Within r2SCAN+rVV10, trigonal BaCa2I6 in P-31m, no. 162 is found to have a net magnetic moment per f.u. of 0.00 Bohr magnetons. defect chalcopyrite CdAl2Te4 in I-4 was studied in r2SCAN, where its net moment per formula unit equals 0.00 μB. Within r2SCAN+rVV10, monoclinic NaSn2Br5 in C2/c, no. 15 is found to have a magnetic moment of 0.00 μB/formula unit. Ca2FePtO6 in R-3 was studied in r2SCAN (remark: another spin order may be lower), where its total magnetic moment per formula unit equals 4.03 μB. Within r2SCAN+U, rutile FeF2 in P42/mnm is found to have a total magnetic moment per formula unit of 0.00 μB. orthorhombic Sm3Ga4 in Immm, no. 71 was studied in r2SCAN (remark: 4f moments left out; the magnetic order is undecided), where its total magnetic moment equals 0.75 μB per formula unit. Within PBE, cubic Hf3N4 is found to have a net magnetic moment of 0.00 μB per formula unit. orthorhombic FeCo14Ni in Amm2, no. 38 was studied in r2SCAN, where its total magnetic moment per formula unit equals 28.63 μB. Within HSE06, rhombohedral RbErO2 in R-3m, no. 166 (remark: other calculations of this phase find no net moment) is found to have a total spin moment of 3.0 μB per formula unit. LiTc6Ir in P-6m2 was studied in r2SCAN, where its total magnetic moment equals 0.00 μB per formula unit. Within r2SCAN+rVV10, orthorhombic BaYAl in Cmcm, no. 63 is found to have a net moment per formula unit of 0.00 μB. trigonal WVS2Se2 in P3m1, no. 156 was studied in r2SCAN (remark: another spin order may be lower), where its magnetic moment per formula unit equals 0.96 μB. trigonal InSnVCl6 in P312, no. 149 was studied in r2SCAN+U+rVV10, where its net magnetic moment equals 2.00 μB per formula unit. tetragonal BaLaFe2O6 in P4/mmm, no. 123 was studied in LDA (remark: other calculations of this phase find no net moment), where its net magnetic moment equals 6.60 μB/formula unit. cubic Laves phase LaCo2 was studied in PBEsol, where its total moment μ_tot equals 0.27 μB per formula unit. Within r2SCAN+rVV10, Cs2CdSiSe4 in Fddd is found to have a magnetic moment per formula unit of 0.00 μB.